Calculated properties

## MnRuIrSn in F-43m
r²SCAN results
conventional cell volume (Z = 4): 244.0 Å³
volume per atom: 15.25 Å³

## Al$_4$SiO$_8$ in No. 12
MACE-MPA-0 (machine-learned potential) results
conventional cell volume: 254.8 Å³
number of formula units Z: 2

## HfRuCuSi$_2$ in No. 119
AM05 results
conventional cell volume: 142.9 Å³
number of formula units Z: 2

## Sc$_4$AuGeC$_2$ in No. 187
r²SCAN results
conventional cell volume: 133.5 Å³
number of atoms in the cell: 8

## IrPt$_3$ in No. 47
r²SCAN results
conventional cell volume (Z = 1): 60.05 Å³

## cubic ZnIn2S4 in Fd-3m
HSE results
conventional cell volume (56 atoms): 1206 Å³

## ThCdSbN in No. 129
HSE results
conventional cell volume: 180.4 Å³
number of atoms in the cell: 8

## EuBeSiS$_4$ in No. 23
r2SCAN+rVV10 results
conventional cell volume (14 atoms): 291.5 Å³

## Ba(PF6)F in P-1
r²SCAN results
conventional cell volume (Z = 2): 241.9 Å³

## Ba₂AuN in Cmcm
GGA-PBEsol results
conventional cell volume: 416.2 Å³
number of formula units Z: 4

## cubic zinc telluride
GGA-PBE results
conventional cell volume (8 atoms): 236.0 Å³
volume per atom: 29.49 Å³

## strontium pyroantimonate in No. 74
r²SCAN results
conventional cell volume: 600.2 Å³
number of formula units Z: 4